{"compound": "Li2TaNbO6", "space_group": "R3", "method": "SevenNet-l3i5 (machine-learned potential)", "cell volume V (hexagonal axes, 30 atoms) [Å³]": 330.5, "volume per atom [Å³]": 11.02}
{"compound": "SnSi5Ge6", "space_group": "P3m1", "method": "PET-OMat-S (machine-learned potential)", "cell volume V [Å³]": 277.6, "number of atoms in the cell": 12}
{"compound": "Fe2(P2O7)Cl2", "space_group": "C2", "method": "HSE06 hybrid DFT", "cell volume V (26 atoms) [Å³]": 497.6}
{"compound": "CdLuNO", "space_group": "Pmma", "method": "DFT (PBEsol)", "cell volume V [Å³]": 120.1, "number of atoms in the cell": 8, "volume per atom [Å³]": 15.01}
{"compound": "BaZnSe2", "space_group": "P3121", "method": "r2SCAN meta-GGA", "cell volume V [Å³]": 367.7, "number of atoms in the cell": 12, "volume per atom [Å³]": 30.64}
{"compound": "Al2Ga2N3As", "space_group": "P3m1", "method": "r2SCAN meta-GGA", "cell volume V [Å³]": 107.5, "number of atoms in the cell": 8, "volume per atom [Å³]": 13.44}
{"compound": "In4PAs3", "space_group": "Pm", "method": "PBEsol+D3", "cell volume V [Å³]": 219.8, "number of formula units Z": 1}
{"compound": "CsNaAg2Se2", "space_group": "P-3m1", "method": "PBEsol+D3(BJ)", "cell volume V (6 atoms) [Å³]": 145.3, "volume per atom [Å³]": 24.21}
{"compound": "CaLaAuGa", "space_group": "F-43m", "method": "MS-PBEl", "cell volume V [Å³]": 409.4, "number of atoms in the cell": 16}
{"compound": "Hf4VC3S2", "space_group": "P-3m1", "method": "DFT (PBEsol)", "cell volume V (10 atoms) [Å³]": 133.7}
{"compound": "LuAgF4", "space_group": "P-1", "method": "HSE06 hybrid DFT", "cell volume V [Å³]": 461.2, "number of atoms in the cell": 36}
{"compound": "Sr6Pt2Pd", "space_group": "P-31m", "method": "r2SCAN meta-GGA", "cell volume V [Å³]": 340.4, "number of atoms in the cell": 9}
{"compound": "MnSiB", "space_group": "P21/m", "method": "r2SCAN meta-GGA", "cell volume V [Å³]": 58.92, "number of atoms in the cell": 6}
{"compound": "MnRuAs", "space_group": "P4/nmm", "method": "r2SCAN meta-GGA", "cell volume V (Z = 2) [Å³]": 95.28, "volume per atom [Å³]": 15.88}
{"compound": "K2MnCl5", "space_group": "P4/mmm", "method": "r2SCAN+U+rVV10", "cell volume V (Z = 1) [Å³]": 224.4, "volume per atom [Å³]": 28.05}
{"compound": "Ca2AsF", "space_group": "Pmmn", "method": "PET-MAD-S 1.6 (machine-learned potential)", "cell volume V (Z = 2) [Å³]": 179.1}
{"compound": "In4P3Sb", "space_group": "R3m", "method": "DFT (PBE)", "cell volume V (hexagonal axes) [Å³]": 699.7, "number of formula units Z": 3}
{"compound": "Cs4RaU3O12", "space_group": "Fmm2", "method": "r2SCAN meta-GGA", "cell volume V (Z = 4) [Å³]": 1687}
{"compound": "LiCuNpO4", "space_group": "Imma", "method": "r2SCAN+U", "cell volume V (Z = 4) [Å³]": 357.3}
{"compound": "La3ScAs4", "space_group": "R-3m", "method": "r2SCAN+rVV10", "cell volume V (hexagonal axes, Z = 3) [Å³]": 648.5}
{"compound": "U2Nb", "space_group": "I4/mmm", "method": "MACE-MPA-0 (machine-learned potential)", "cell volume V [Å³]": 117.2, "number of formula units Z": 2}
{"compound": "LaCu2Au4", "space_group": "Pnma", "method": "r2SCAN meta-GGA", "cell volume V (Z = 4) [Å³]": 516.3, "volume per atom [Å³]": 18.44}
{"compound": "CoPt", "space_group": "Pm-3m", "method": "EAM (force field)", "cell volume V [Å³]": 24.86, "number of atoms in the cell": 2}
{"compound": "Ti4Fe5Ga", "space_group": "P4/mmm", "method": "DFT (PBEsol)", "cell volume V (10 atoms) [Å³]": 121.9}